Simulation summary

formula; symmetry; method; result
MnCoSi2O6; C2/c; PBE+U; "volume of the conventional unit cell (Z = 4) 475.6 Å³; volume per atom 11.89 Å³"
CuPt-ordered AlAs2Ga; -; r²SCAN+D3(BJ); "volume of the conventional unit cell (hexagonal axes) 270.2 Å³; number of formula units Z 3; volume per atom 22.52 Å³"
LaNi5P2; Immm; r2SCAN meta-GGA; "cell volume 216.3 Å³; number of atoms in the cell 16"
BaCuPt; P-6m2; r2SCAN meta-GGA; unit-cell volume (3 atoms) 74.09 Å³
I6TeTl2; P21/c; HSE06 hybrid DFT; volume of the conventional unit cell (18 atoms) 758.7 Å³
AuSe2; P21/m; r2SCAN meta-GGA; "volume of the conventional unit cell 288.1 Å³; number of atoms in the cell 12"
Si3H2(NH2)NCl6; P1; r²SCAN+D4; volume of the unit cell (15 atoms) 299.4 Å³
AsCd2CsRbSb; P1; r2SCAN meta-GGA; "volume of the conventional unit cell 804.8 Å³; number of atoms in the cell 24; volume per atom 33.53 Å³"
Ba3In8Mg3; Immm; r2SCAN meta-GGA; "cell volume 819.3 Å³; number of formula units Z 2"
Ba2ScNpO6; Fm-3m; r2SCAN meta-GGA; "conventional cell volume (Z = 4) 611.2 Å³; volume per atom 15.28 Å³"
Ba3Ho4O9; R32; r2SCAN meta-GGA; "conventional cell volume (hexagonal axes) 805.0 Å³; number of atoms in the cell 48"
NbW3; P4/mmm; DFT-LDA; "unit cell volume 62.75 Å³; number of atoms in the cell 4"
CaGePd; P21/c; r2SCAN meta-GGA; "unit cell volume 246.9 Å³; number of atoms in the cell 12; volume per atom 20.58 Å³"
CCsFO2; P21/m; r2SCAN meta-GGA; "conventional cell volume 217.4 Å³; number of formula units Z 2"
O12STe3; P-1; r²SCAN+D4; volume of the conventional unit cell (Z = 2) 385.6 Å³
Pd; Fm-3m; revPBE; cell volume V (4 atoms) 62.60 Å³